Computed values

Within r2SCAN, AgVS3 in R3c is found to have a unit-cell volume (hexagonal axes, 30 atoms) of 567.9 Å³ and a volume per atom of 18.93 Å³.

Within EAM (force field), bcc Fe is found to have a cell volume of 23.54 Å³ and a number of atoms in the cell of 2.

Within r2SCAN+rVV10, Re3S3Se2Te in Cm is found to have a unit cell volume of 362.6 Å³ and a number of formula units Z of 2.

Within r2SCAN, CeCoSi2 in Cmcm is found to have a volume of the unit cell of 265.6 Å³ and a number of formula units Z of 4.

Within r2SCAN+U, perovskite YTiO3 in Pnma, No. 62 is found to have a unit-cell volume of 232.4 Å³ and a number of formula units Z of 4.

Within rev-vdW-DF2, In6Se5S in Cm, No. 8 is found to have a cell volume (24 atoms) of 704.3 Å³.

Within r2SCAN, Sn3SiO8 in Immm, No. 71 is found to have a volume of the conventional unit cell (24 atoms) of 263.3 Å³.

Within PBE+D3(BJ), Sn4SSe7 in Pm, No. 6 is found to have a unit cell volume of 317.6 Å³ and a number of formula units Z of 1.

HfMoO5 in Pmn2_1, No. 31 was studied in PBEsol, where its conventional cell volume equals 197.0 Å³ and its number of atoms in the cell equals 14.

MgSiSb2 in Pna2_1, No. 33 was studied in PBEsol, where its unit cell volume (16 atoms) equals 479.1 Å³.

HfCo2Sn in Pm-3m, No. 221 was studied in PET-OMat-S (machine-learned potential), where its unit cell volume equals 249.6 Å³ and its number of atoms in the cell equals 16.

Within PBEsol, Hf3Zr3GeSi2 in P-62m, No. 189 is found to have a unit cell volume (Z = 1) of 171.8 Å³.

CsK2P11 in C2, No. 5 was studied in r2SCAN+rVV10, where its unit-cell volume equals 821.0 Å³ and its number of formula units Z equals 2.

Within r2SCAN, YBiS in P4/nmm, No. 129 is found to have a volume of the unit cell of 153.5 Å³, a number of formula units Z of 2 and a volume per atom of 25.59 Å³.

Within BLYP, Mg4PdCu in I422 is found to have a cell volume of 228.6 Å³, a number of formula units Z of 2 and a volume per atom of 19.05 Å³.

Within r2SCAN, BaPt2Ga in P6_3/mmc, No. 194 is found to have a unit cell volume (Z = 2) of 190.1 Å³ and a volume per atom of 23.76 Å³.

Ba2ZnP2 in Ibam, No. 72 was studied in r2SCAN+rVV10, where its unit-cell volume (20 atoms) equals 564.4 Å³ and its volume per atom equals 28.22 Å³.

TaPd3 in Pmmn, No. 59 was studied in MACE-MPA-0 (machine-learned potential), where its cell volume equals 124.2 Å³ and its number of formula units Z equals 2.

Within r2SCAN, zinc-blende BeS is found to have a volume of the unit cell (Z = 4) of 115.6 Å³ and a volume per atom of 14.45 Å³.

full-Heusler Co2MnSb was studied in HSE06, where its conventional cell volume equals 214.5 Å³, its number of atoms in the cell equals 16 and its volume per atom equals 13.41 Å³.

Within PBEsol, TiWB in Cmcm is found to have a unit cell volume of 144.5 Å³, a number of formula units Z of 4 and a volume per atom of 12.04 Å³.

CsNbB2O6 in Pmn2_1, No. 31 was studied in vdW-DF-cx, where its unit cell volume (Z = 2) equals 293.4 Å³.

Within SevenNet-l3i5 (machine-learned potential), Ti5NiGe3Si3 in Imm2 (remark: doubtful: it relaxed to a cell whose proportions differ from the given one's by over 8%) is found to have a unit cell volume of 353.3 Å³ and a number of formula units Z of 2.

Within r2SCAN, Ca2AgIn in P4/mmm, No. 123 is found to have a unit-cell volume of 106.8 Å³ and a number of formula units Z of 1.

Within r2SCAN+rVV10, AuNiF6 in R-3, No. 148 is found to have a conventional cell volume (hexagonal axes, 24 atoms) of 287.1 Å³.

Cs3VTe3S in Pnma, No. 62 was studied in r2SCAN+rVV10, where its volume of the unit cell equals 1313 Å³ and its number of formula units Z equals 4.

Within r2SCAN+rVV10, LiClO4·H2O in P1, No. 1 is found to have a volume of the conventional unit cell (Z = 1) of 86.49 Å³.

LiCu4Zn4 in I4/mmm, No. 139 was studied in SevenNet-0 (machine-learned potential), where its unit cell volume equals 233.5 Å³, its number of atoms in the cell equals 18 and its volume per atom equals 12.97 Å³.

In3GaN4 in P3m1, No. 156 was studied in LDA, where its unit cell volume (8 atoms) equals 114.0 Å³ and its volume per atom equals 14.25 Å³.

InB3P2Sb2 in Cmm2, No. 35 was studied in r2SCAN, where its unit cell volume equals 301.6 Å³ and its number of atoms in the cell equals 16.

SrGeF6 in R-3 was studied in PBEsol (remark: doubtful), where its volume of the conventional unit cell (hexagonal axes, Z = 3) equals 403.4 Å³.

Within PBE, ScInN2 in R-3m is found to have a unit-cell volume (hexagonal axes) of 146.2 Å³ and a number of formula units Z of 3.